Computed values

HSE06 predicts that NaCl-type ScP has a cell volume (8 atoms) of 149.7 Å³.
PBEsol predicts that Nb<sub>7</sub>Ir<sub>6</sub> [R-3m] has a unit-cell volume (hexagonal axes, Z = 3) of 631.3 Å³ and a volume per atom of 16.19 Å³.
r2SCAN+rVV10 predicts that ordered Ba<sub>0.5</sub>Sr<sub>0.5</sub>TiO<sub>3</sub> [R3m] has a unit cell volume (hexagonal axes, 30 atoms) of 370.2 Å³ and a volume per atom of 12.34 Å³.
r²SCAN predicts that Li<sub>2</sub>PuGe<sub>2</sub> [I4/mmm] has a volume of the unit cell of 192.1 Å³, a number of atoms in the cell of 10 and a volume per atom of 19.21 Å³.
PET-OMAD-S (machine-learned potential) predicts that RbIn<sub>3</sub>Se<sub>2</sub> [P6/mmm] has a cell volume of 172.1 Å³, a number of atoms in the cell of 6 and a volume per atom of 28.68 Å³.
r2SCAN+rVV10 predicts that CaZnSn2As4 [I-4] has a unit cell volume of 451.8 Å³ and a number of formula units Z of 2.
r²SCAN predicts that Ga3P2Sb [Cm] has a cell volume V (24 atoms) of 550.0 Å³.
HISS predicts that RbLiCdF6 [P312] has a unit cell volume (9 atoms) of 154.0 Å³.
r²SCAN predicts that ScGa<sub>2</sub> [P6/mmm] has a volume of the unit cell of 52.67 Å³, a number of atoms in the cell of 3 and a volume per atom of 17.56 Å³.
MS-B86bl predicts that TiPtO<sub>4</sub> [P2/m] has a unit-cell volume of 65.37 Å³ and a number of atoms in the cell of 6.
r2SCAN+rVV10 predicts that InSbSeS2 [Pnma] has a volume of the conventional unit cell (Z = 4) of 494.2 Å³.
LDA gives Cd3S2Te [P3m1] a cell volume V of 158.2 Å³ and a number of formula units Z of 1.
PBE predicts that Ta<sub>4</sub>NbVC<sub>4</sub> [C2/m] has a cell volume V (20 atoms) of 249.9 Å³.
PBEsol predicts that ordered Rb<sub>0.75</sub>Na<sub>0.25</sub>HPo [Imm2] has a unit cell volume of 735.8 Å³ and a number of atoms in the cell of 24.
PBEsol gives W<sub>4</sub>Cu [I4/mmm] a volume of the conventional unit cell (Z = 2) of 149.2 Å³.
r2SCAN+rVV10 gives BaSrBi<sub>6</sub> [Cm] a volume of the conventional unit cell of 576.3 Å³, a number of formula units Z of 2 and a volume per atom of 36.02 Å³.
r²SCAN predicts that BaNd2CuO5 [P4/mbm] has a conventional cell volume (18 atoms) of 263.0 Å³.
HISS predicts that Ga<sub>3</sub>BN<sub>3</sub>P [P3m1] has a unit-cell volume (Z = 1) of 90.82 Å³.
r²SCAN predicts that BaNi<sub>2</sub>S<sub>2</sub> [I4/mmm] has a volume of the conventional unit cell of 180.5 Å³ and a number of atoms in the cell of 10.
RPBE predicts that CuHg(SeO3)2 [P21/c] (remark: it relaxed far from the starting structure) has a conventional cell volume of 924.8 Å³ and a number of atoms in the cell of 40.
r2SCAN+rVV10 gives Ti<sub>2</sub>OSe<sub>2</sub> [P4/mmm] a cell volume V (5 atoms) of 109.0 Å³.
rev-vdW-DF2 gives LuRhF<sub>6</sub> [R-3] a conventional cell volume (hexagonal axes, 24 atoms) of 328.4 Å³ and a volume per atom of 13.69 Å³.
r²SCAN predicts that Y<sub>4</sub>Ag<sub>4</sub>O<sub>9</sub> [R3m] has a unit cell volume (hexagonal axes, Z = 3) of 782.3 Å³.
r²SCAN predicts that HoTlS<sub>2</sub> [R-3m] (remark: not the ground state) has a volume of the unit cell (hexagonal axes) of 311.3 Å³ and a number of atoms in the cell of 12.